Ag4InSb (space group F-43m)
functional: r2SCAN meta-GGA
Im ε_inter at ħω = 3 eV: 11
Im ε_inter at ħω = 5 eV: 4.2